Ga4AlAs5 in Imm2 / PET-OMat-S (machine-learned potential) / volume of the unit cell (20 atoms) 475.2 Å³
Ti2SnO6 in Pbcn / r²SCAN / cell volume (36 atoms) 386.6 Å³
Ag3In2Sn in P4/mmm / MACE-MPA-0 (machine-learned potential) / unit cell volume 130.1 Å³ / number of atoms in the cell 6
Al5C3N in P6_3mc / PBEsol / cell volume V (18 atoms) 203.8 Å³
Hf3Fe8Ir in R3m / r²SCAN / unit-cell volume (hexagonal axes, Z = 3) 503.3 Å³
PbSnSSe in P2/m / HSEsol+SOC / conventional cell volume 205.5 Å³ / number of formula units Z 2
SnPt2S2Se4 in C2 / rev-vdW-DF2 / cell volume 413.3 Å³ / number of formula units Z 2
Mg3CdZn2O6 in P3m1 / PBEsol / unit cell volume 150.4 Å³ / number of formula units Z 1
ThGaBi in Cmcm / r²SCAN+rVV10 / unit cell volume (Z = 4) 324.6 Å³ / volume per atom 27.05 Å³
CaLaMgSbO6 in Pc / r²SCAN / volume of the unit cell (20 atoms) 246.2 Å³
Sr2IrNbO6 in Fm-3m / r²SCAN / cell volume V (Z = 4) 507.6 Å³ / volume per atom 12.69 Å³
Al3Si2N3O4 in I-4m2 / r²SCAN / unit cell volume (Z = 2) 211.6 Å³ / volume per atom 8.819 Å³
AgAuGa2Se4 in P2/m / PBEsol+D3 / unit-cell volume (Z = 1) 218.1 Å³
Na2Ba3C6S4 in R-3m / r²SCAN+rVV10 / cell volume (hexagonal axes) 928.3 Å³ / number of atoms in the cell 45 / volume per atom 20.63 Å³
Cr2SnSe5 in C2 / r²SCAN+rVV10 / volume of the unit cell (64 atoms) 1424 Å³
SrCmAtO6 in P-31c / r²SCAN / unit cell volume 298.1 Å³ / number of atoms in the cell 18 / volume per atom 16.56 Å³
Cs4Pb2Sn3 in P21 / r²SCAN / volume of the conventional unit cell (Z = 2) 884.3 Å³
PbTb2I2 in P-3m1 / r²SCAN+rVV10 / unit cell volume 178.0 Å³ / number of formula units Z 1 / volume per atom 35.59 Å³
TiSi3C4 in Amm2 / PET-OMAD-S (machine-learned potential) / unit cell volume (Z = 2) 176.5 Å³
Sr2CN2F2 in P-3m1 / r²SCAN+D3(BJ) / volume of the unit cell (7 atoms) 116.5 Å³
Pb2TeSe6 in C2/m / LDA / cell volume V (18 atoms) 463.0 Å³
La2PtGe3 in Pmm2 / r²SCAN / volume of the conventional unit cell 139.7 Å³ / number of atoms in the cell 6
Al3As2Bi in Imm2 / N12 / volume of the unit cell (12 atoms) 300.8 Å³
Cr3NiB2 in Fmm2 / r²SCAN / unit cell volume (Z = 4) 222.0 Å³ / volume per atom 9.250 Å³
LiMg6AlO8 in P4/mmm / PET-OMat-S+D3(BJ) (machine-learned potential) / cell volume 144.7 Å³ / number of formula units Z 1
Pt3Co3Al2 in Pmmm / r²SCAN / unit cell volume 106.4 Å³ / number of atoms in the cell 8 / volume per atom 13.30 Å³
FeSi17N24 in Pm / r²SCAN / volume of the unit cell 441.8 Å³ / number of atoms in the cell 42
Hf2SnSiO8 in I-4m2 / PBEsol / cell volume V 283.9 Å³ / number of atoms in the cell 24
Ti3GeO8 in P2/m / MACE-MPA-0 (machine-learned potential) / unit-cell volume (12 atoms) 125.3 Å³
Mg2RuZn in Fm-3m / r²SCAN / volume of the conventional unit cell (Z = 4) 247.8 Å³
NiSb in Fm-3m / LDA / volume of the conventional unit cell (Z = 4) 136.9 Å³ / volume per atom 17.12 Å³
Pb3Be3S2Se4 in P4mm / PET-OMat-S (machine-learned potential) / cell volume V 285.6 Å³ / number of atoms in the cell 12